Calculated properties

crystal & space group & functional & result \\
\hline
CsNdP$_4$O$_{12}$ & P2$_1$/c & r²SCAN & electron density-of-states effective mass 0.62 mₑ; electron effective density of states (Nc) at 300 K 1.2e+19 cm⁻³; energy of the next conduction band above the lowest one 0.26 eV; effective mass of holes 31 mₑ; hole density-of-states effective mass 18 mₑ; N$_V$ (300 K) 1.9e+21 cm⁻³ \\
T1-phase NaNbO$_3$ & - & r²SCAN & electron density-of-states effective mass 1.6 mₑ; electron effective density of states (Nc) at 300 K 4.9e+19 cm⁻³; energy of the next conduction band above the lowest one 0.01 eV; effective mass of holes 1.9 mₑ; hole density-of-states effective mass 4.4 mₑ; N$_V$ (300 K) 2.3e+20 cm⁻³ \\
Ba$_3$Sc$_2$NpO$_9$ & P$\bar{3}$m1 & r²SCAN & electron density-of-states effective mass 20 mₑ; electron effective density of states (Nc) at 300 K 2.3e+21 cm⁻³; energy of the next same-spin conduction band above the lowest conduction band 0.00 eV; ΔE from CBM to opposite-spin CBM 0.08 eV; hole density-of-states effective mass 22 mₑ; N$_V$ (300 K) 2.6e+21 cm⁻³ \\
P15H & P-1 & r²SCAN+rVV10 & electron density-of-states effective mass 0.89 mₑ; electron effective density of states (Nc) at 300 K 2.1e+19 cm⁻³; energy of the next conduction band above the lowest one 0.11 eV; effective mass of holes 0.81 mₑ; hole density-of-states effective mass 1.7 mₑ; N$_V$ (300 K) 5.5e+19 cm⁻³ \\
BaMgHgF6 & Imma & r²SCAN & electron density-of-states effective mass 0.68 mₑ; electron effective density of states (Nc) at 300 K 1.4e+19 cm⁻³; energy of the next conduction band above the lowest one 1.81 eV; effective mass of holes 3.4 mₑ; hole density-of-states effective mass 6.7 mₑ; N$_V$ (300 K) 4.4e+20 cm⁻³ \\
MgSn$_2$Br$_6$ & C2/m & r²SCAN+rVV10 & electron density-of-states effective mass 0.72 mₑ; electron effective density of states (Nc) at 300 K 1.5e+19 cm⁻³; energy of the next conduction band above the lowest one 0.62 eV; effective mass of holes 1.3 mₑ; hole density-of-states effective mass 1.4 mₑ; N$_V$ (300 K) 4.3e+19 cm⁻³ \\
Ag$_6$SeS$_2$ & C2/m & r²SCAN & electron density-of-states effective mass 0.28 mₑ; electron effective density of states (Nc) at 300 K 3.7e+18 cm⁻³; energy of the next conduction band above the lowest one 2.24 eV; effective mass of holes 0.58 mₑ; hole density-of-states effective mass 1.6 mₑ; N$_V$ (300 K) 4.9e+19 cm⁻³ \\
Zn$_2$PaI$_8$ & C2/m & r²SCAN+rVV10 & electron density-of-states effective mass 16 mₑ; electron effective density of states (Nc) at 300 K 1.6e+21 cm⁻³; energy of the next same-spin conduction band above the lowest conduction band 0.03 eV; hole density-of-states effective mass 16 mₑ; N$_V$ (300 K) 1.6e+21 cm⁻³; VB1–VB2 splitting in the spin channel of the VBM 1.27 eV \\
NaIn$_2$PaBr$_8$ & P2/m & r²SCAN+rVV10 & electron density-of-states effective mass 27 mₑ; electron effective density of states (Nc) at 300 K 3.6e+21 cm⁻³; energy of the next conduction band above the lowest one 0.18 eV; effective mass of holes 1.4 mₑ; hole density-of-states effective mass 1.3 mₑ; N$_V$ (300 K) 3.8e+19 cm⁻³ \\
K2Cu2HgCl6 & C2/m & r²SCAN+rVV10 & electron density-of-states effective mass 0.58 mₑ; electron effective density of states (Nc) at 300 K 1.1e+19 cm⁻³; energy of the next conduction band above the lowest one 3.07 eV; effective mass of holes 2.3 mₑ; hole density-of-states effective mass 2.9 mₑ; N$_V$ (300 K) 1.2e+20 cm⁻³ \\
C$_{16}$H$_{14}$CaO$_8$ & C2/c & r²SCAN+rVV10 & electron density-of-states effective mass 6.9 mₑ; electron effective density of states (Nc) at 300 K 4.6e+20 cm⁻³; energy of the next conduction band above the lowest one 0.00 eV; effective mass of holes 13 mₑ; hole density-of-states effective mass 11 mₑ; N$_V$ (300 K) 9e+20 cm⁻³ \\
Ba$_2$SeICl & P3m1 & r²SCAN+rVV10 & electron density-of-states effective mass 0.59 mₑ; electron effective density of states (Nc) at 300 K 1.1e+19 cm⁻³; energy of the next conduction band above the lowest one 0.27 eV; effective mass of holes 7.3 mₑ; hole density-of-states effective mass 21 mₑ; N$_V$ (300 K) 2.4e+21 cm⁻³ \\
K$_2$Cu$_2$TiS$_4$ & P4$_2$/mcm & r²SCAN & electron density-of-states effective mass 1.1 mₑ; electron effective density of states (Nc) at 300 K 3e+19 cm⁻³; energy of the next conduction band above the lowest one 0.03 eV; effective mass of holes 1.7 mₑ; hole density-of-states effective mass 2.2 mₑ; N$_V$ (300 K) 8e+19 cm⁻³ \\
Rb$_3$Au$_2$TlSb$_2$ & Pm & r²SCAN+rVV10 & electron density-of-states effective mass 0.72 mₑ; electron effective density of states (Nc) at 300 K 1.5e+19 cm⁻³; energy of the next conduction band above the lowest one 0.73 eV; effective mass of holes 0.44 mₑ; hole density-of-states effective mass 0.45 mₑ; N$_V$ (300 K) 7.7e+18 cm⁻³ \\
HgNp(PO$_4$)$_2$ & C2/m & r²SCAN & electron density-of-states effective mass 13 mₑ; electron effective density of states (Nc) at 300 K 1.1e+21 cm⁻³; energy of the next same-spin conduction band above the lowest conduction band 0.00 eV; hole density-of-states effective mass 23 mₑ; N$_V$ (300 K) 2.8e+21 cm⁻³; VB1–VB2 splitting in the spin channel of the VBM 0.02 eV \\
RbCeCl$_5$ & C2/c & r²SCAN+rVV10 & electron density-of-states effective mass 48 mₑ; electron effective density of states (Nc) at 300 K 8.3e+21 cm⁻³; energy of the next conduction band above the lowest one 0.00 eV; effective mass of holes 7.9 mₑ; hole density-of-states effective mass 12 mₑ; N$_V$ (300 K) 1e+21 cm⁻³ \\
K$_3$SiH$_7$ & C2/m & r²SCAN & electron density-of-states effective mass 0.71 mₑ; electron effective density of states (Nc) at 300 K 1.5e+19 cm⁻³; energy of the next conduction band above the lowest one 1.08 eV; effective mass of holes 1.1 mₑ; hole density-of-states effective mass 1.1 mₑ; N$_V$ (300 K) 2.9e+19 cm⁻³ \\
SnF$_4$ & I4$_1$/amd & r²SCAN & electron density-of-states effective mass 0.49 mₑ; electron effective density of states (Nc) at 300 K 8.5e+18 cm⁻³; energy of the next conduction band above the lowest one 3.23 eV; effective mass of holes 5.3 mₑ; hole density-of-states effective mass 8.3 mₑ; N$_V$ (300 K) 6e+20 cm⁻³ \\
Cs$_2$PuO$_4$ & I4/mmm & r²SCAN & electron density-of-states effective mass 11 mₑ; electron effective density of states (Nc) at 300 K 8.8e+20 cm⁻³; energy of the next same-spin conduction band above the lowest conduction band 0.00 eV; effective mass of holes 15 mₑ; hole density-of-states effective mass 14 mₑ; N$_V$ (300 K) 1.4e+21 cm⁻³ \\
Ca2AgRuO6 & R3 & r²SCAN & electron density-of-states effective mass 3.5 mₑ; electron effective density of states (Nc) at 300 K 1.6e+20 cm⁻³; energy of the next same-spin conduction band above the lowest conduction band 0.16 eV; ΔE from CBM to opposite-spin CBM 0.79 eV; effective mass of holes 3.5 mₑ; hole density-of-states effective mass 6.9 mₑ \\
Na$_3$VO$_3$Se & R3c & r²SCAN & electron density-of-states effective mass 11 mₑ; electron effective density of states (Nc) at 300 K 9.4e+20 cm⁻³; energy of the next conduction band above the lowest one 0.00 eV; effective mass of holes 5.3 mₑ; hole density-of-states effective mass 17 mₑ; N$_V$ (300 K) 1.7e+21 cm⁻³ \\
RbTlNbBr$_6$ & C2/c & r²SCAN+rVV10 & electron density-of-states effective mass 3.1 mₑ; electron effective density of states (Nc) at 300 K 1.4e+20 cm⁻³; energy of the next same-spin conduction band above the lowest conduction band 0.00 eV; ΔE from CBM to opposite-spin CBM 0.48 eV; effective mass of holes 5.3 mₑ; hole density-of-states effective mass 4.9 mₑ \\
AgP$_3$O$_9$ & C222$_1$ & r²SCAN & electron density-of-states effective mass 6.3 mₑ; electron effective density of states (Nc) at 300 K 3.9e+20 cm⁻³; energy of the next same-spin conduction band above the lowest conduction band 0.00 eV; effective mass of holes 1.4 mₑ; hole density-of-states effective mass 5.3 mₑ; N$_V$ (300 K) 3e+20 cm⁻³ \\
Na$_6$PoO$_6$ & R$\bar{3}$ & r²SCAN & electron density-of-states effective mass 0.47 mₑ; electron effective density of states (Nc) at 300 K 8.2e+18 cm⁻³; energy of the next conduction band above the lowest one 2.97 eV; effective mass of holes 15 mₑ; hole density-of-states effective mass 28 mₑ; N$_V$ (300 K) 3.7e+21 cm⁻³ \\
Y2Se2S & C2/m & r²SCAN+rVV10 & electron density-of-states effective mass 0.90 mₑ; electron effective density of states (Nc) at 300 K 2.1e+19 cm⁻³; energy of the next conduction band above the lowest one 0.33 eV; effective mass of holes 1.6 mₑ; hole density-of-states effective mass 4.5 mₑ; N$_V$ (300 K) 2.4e+20 cm⁻³ \\
RbTiVBr$_6$ & C2/c & r²SCAN+U+rVV10 & electron density-of-states effective mass 10 mₑ; electron effective density of states (Nc) at 300 K 8e+20 cm⁻³; energy of the next same-spin conduction band above the lowest conduction band 0.00 eV; ΔE from CBM to opposite-spin CBM 0.72 eV; effective mass of holes 29 mₑ; hole density-of-states effective mass 14 mₑ \\
RbInF4·2H2O & C2/c & r²SCAN & electron density-of-states effective mass 0.57 mₑ; electron effective density of states (Nc) at 300 K 1.1e+19 cm⁻³; energy of the next conduction band above the lowest one 1.93 eV; effective mass of holes 8.8 mₑ; hole density-of-states effective mass 6.8 mₑ; N$_V$ (300 K) 4.5e+20 cm⁻³ \\
Ba$_3$TiMo$_2$O$_9$ & C2 & r²SCAN+U & electron density-of-states effective mass 8.0 mₑ; electron effective density of states (Nc) at 300 K 5.7e+20 cm⁻³; energy of the next same-spin conduction band above the lowest conduction band 0.00 eV; effective mass of holes 2.1 mₑ; hole density-of-states effective mass 5.4 mₑ; N$_V$ (300 K) 3.1e+20 cm⁻³ \\
C$_{14}$H$_{12}$N$_2$NiO$_4$ & P2$_1$/c & r²SCAN+rVV10 & electron density-of-states effective mass 25 mₑ; electron effective density of states (Nc) at 300 K 3.1e+21 cm⁻³; energy of the next conduction band above the lowest one 0.00 eV; effective mass of holes 4.4 mₑ; hole density-of-states effective mass 8.6 mₑ; N$_V$ (300 K) 6.3e+20 cm⁻³ \\
KTl$_2$Sc$_3$F$_{12}$ & R$\bar{3}$m & r²SCAN & electron density-of-states effective mass 17 mₑ; electron effective density of states (Nc) at 300 K 1.7e+21 cm⁻³; energy of the next conduction band above the lowest one 0.00 eV; effective mass of holes 2.6 mₑ; hole density-of-states effective mass 3.5 mₑ; N$_V$ (300 K) 1.6e+20 cm⁻³ \\
LiNiPdF$_6$ & P4$_2$nm & r²SCAN+U & electron density-of-states effective mass 6.4 mₑ; electron effective density of states (Nc) at 300 K 4.1e+20 cm⁻³; energy of the next same-spin conduction band above the lowest conduction band 0.00 eV; hole density-of-states effective mass 28 mₑ; N$_V$ (300 K) 3.8e+21 cm⁻³; VB1–VB2 splitting in the spin channel of the VBM 0.00 eV \\
Rb5LaO4 & Pmmn & r²SCAN+rVV10 & electron density-of-states effective mass 0.48 mₑ; electron effective density of states (Nc) at 300 K 8.4e+18 cm⁻³; energy of the next conduction band above the lowest one 1.42 eV; effective mass of holes 3.7 mₑ; hole density-of-states effective mass 3.5 mₑ; N$_V$ (300 K) 1.6e+20 cm⁻³ \\